Simulation summary

Within r2SCAN+rVV10, Cs5RbBi2 (P-6m2) is found to have a conventional cell volume of 441.7 Å³, a number of atoms in the cell of 8 and a volume per atom of 55.21 Å³.

Within GGA-PBEsol, AsHfSbZr (P-3m1, No. 164) is found to have a unit cell volume of 342.2 Å³, a number of formula units Z of 4 and a volume per atom of 21.39 Å³.

Within MACE-MPA-0 (machine-learned potential), Mn3O7P (R3m, No. 160) is found to have a unit-cell volume (hexagonal axes, 33 atoms) of 407.5 Å³.

Cu4Te6Zr3 (C2/m, No. 12) was studied in r2SCAN+rVV10, where its volume of the unit cell equals 635.7 Å³ and its number of atoms in the cell equals 26.